2H-MoS2 (P63/mmc), Ag on Mo's site; r2SCAN+rVV10 with HSE06 band edges; zero-phonon line (ZPL) for electron capture at q = 0 0.85 eV; reorganization energy for electron capture by the q = 0 defect 0.05 eV; luminescence band maximum for radiative capture of an electron by the defect with charge 0 0.80 eV; PL FWHM (300 K, electron capture, initial charge 0) 0.12 eV
La₃Te₅ (P6₃/mcm); r2SCAN+rVV10; Te 5p-band center vs. E_F (occupied states) -2.90 eV
V₅Si₃(110) (I4/mcm) on a BaPd(010) (Cmcm) substrate; r2SCAN+rVV10; work per unit area to separate the interface into two free surfaces 1.94 J/m²; shortest nearest-neighbour distance across the interface 2.42 angstrom; work function of the film minus that of the substrate 2.67 eV
ZnPt₅Fe₄ (P4/mmm); DFT (r2SCAN); slope of ln(magnetic moment) vs. ln(volume) 0.41; hydrostatic bulk modulus 213 GPa
ordered Hg₀.₅Zn₀.₅Se (Pmn2₁); r2SCAN+rVV10; bandgap pressure coefficient α_P 39.9 meV/GPa; computed change in band gap per unit volumetric strain -2.34 eV; computed V(∂E_g^dir/∂V) -2.34 eV; hydrostatic bulk modulus 58.7 GPa
Cu₅Si (C2/m); PET-MAD-S 1.6 (machine-learned potential); volume per atom 11.6 Å^3/atom
cubic NiP₂ (Pa3̄); HSE06 with spin–orbit coupling; undoped Seebeck coefficient at 300 K 108 μV K⁻¹; undoped Seebeck coefficient at 600 K 112 μV K⁻¹; undoped Seebeck coefficient at 900 K 111 μV K⁻¹
Cs₂UB₂O₆ (R3̄m); hybrid DFT (HSE06); computed lowest direct bandgap 3.12 eV
Bi₃Au₂Sr (C2/m); r2SCAN+rVV10; average net Bader charge per Sr atom 1.39 e; average net Bader charge per Au atom -0.85 e; average net Bader charge per Bi atom 0.10 e
LaNi₂(111) (Fd3̄m) on a NiSi₂(111) (Fm3̄m) substrate; r2SCAN+rVV10; shortest nearest-neighbour distance across the interface 2.22 angstrom
TaZr₂MnO₈ (C2/m); r2SCAN+U; C46 3.9 GPa
TiPd2Zn (Fm-3m); DFT (PBEsol); bulk modulus B_0 174 GPa
Pd₆Ni₂Mn (C2/m); DFT (r2SCAN); C11 253 GPa; C12 148 GPa; C13 106 GPa; C22 217 GPa; C23 131 GPa; C33 269 GPa
I4/mmm In(101) on P63/mmc MoTe2(0001); r2SCAN+rVV10; shortest nearest-neighbour distance across the interface 3.35 angstrom; interface dipole potential -0.28 eV
ZrGeTe₄ (Cmc2₁); r2SCAN+rVV10; principal EFG component V_zz at the Zr site -3.61 ×10²¹ V/m²; EFG asymmetry parameter η at the Zr site 0.13; magnitude of the Zr quadrupole coupling constant 15.4 MHz; highest zero-field quadrupole resonance frequency of the Zr nuclei 4.60 MHz; principal EFG component V_zz at the Ge site -11.7 ×10²¹ V/m²; EFG asymmetry parameter η at the Ge site 0.21
InPtLa (P6̄2m); DFT (r2SCAN); critical temperature for superconductivity with Coulomb parameter μ* = 0.10 2.3 K; critical temperature for superconductivity with Coulomb parameter μ* = 0.16 0.94 K